DFT results

| Formula | Space group | Functional | Result |
|---|---|---|---|
| Nb3LaO9 | C2 | r²SCAN | electron mass (at 19° from a) 45 m_e; electron mass (across that direction) 0.51 m_e |
| C13H9AuCl3N | P-1 | r²SCAN+rVV10 | electron mass (along a) 0.46 m_e; electron mass (at 18° from [1−1−1]) 4.3 m_e; electron mass (at 10° from [01−1]) 34 m_e |
| Gd7LuO12 | I212121 | r²SCAN | electron mass (along a) 0.63 m_e; electron mass (along b) 0.64 m_e; electron mass (along c) 0.64 m_e |
| Pb4SeCl6 | Cm | r²SCAN+rVV10 | electron mass (along b) 0.31 m_e; electron mass (at 14° from a) 0.58 m_e; electron mass (at 14° from the normal to the ab plane) 0.73 m_e |
| ZrCuTlS3 | Cmcm | r²SCAN | electron mass (along a) 0.33 m_e; electron mass (along c) 2.6 m_e; electron mass (along b) 5.0 m_e |
| BiMgAtO6 | P312 | r²SCAN | electron mass (in the ab plane) 0.71 m_e; electron mass (along c) 0.79 m_e |
| TaCuS3 | Pnma | r²SCAN | electron mass (along b) 0.66 m_e; electron mass (along a) 2.0 m_e; electron mass (along c) 10 m_e |
| Li2RbAsI6 | R-3 | r²SCAN+rVV10 | electron mass (in the ab plane) 2.8 m_e; electron mass (along c) 4.0 m_e |
| GdBa2SbO6 | R-3 | r²SCAN | electron mass (in the ab plane) 0.41 m_e; electron mass (along c) 0.40 m_e |
| C13H16N2O2 | Cc | r²SCAN+rVV10 | electron mass (along b) 1.6 m_e; electron mass (along c) 6.0 m_e |
| AuBi3O6 | P2/m | r²SCAN | electron mass (along b) 0.69 m_e; electron mass (at 8° from a) 1.2 m_e; electron mass (at 8° from the normal to the ab plane) 4.5 m_e |
| ZnNaO | C2/m | r²SCAN | electron mass (along b) 0.24 m_e; electron mass (along c) 1.0 m_e; electron mass (normal to the bc plane) 4.0 m_e |
| MnFe(PO4)2 | Pmn21 | r²SCAN+U | electron mass (along a) 0.91 m_e; electron mass (along b) 2.8 m_e; electron mass (along c) 6.0 m_e |
| CsKHgBr4 | P21/m | r²SCAN+rVV10 | electron mass (along b) 0.46 m_e; electron mass (at 7° from c) 0.62 m_e; electron mass (at 7° from the normal to the bc plane) 0.74 m_e |
| NiH2I2 | C2/m | r²SCAN+U+rVV10 | electron mass (along a) 1.5 m_e; electron mass (along b) 4.1 m_e |
| TcRb2I5Br | I4mm | r²SCAN+rVV10 | electron mass (in the ab plane) 1.9 m_e; electron mass (along c) 1.0 m_e |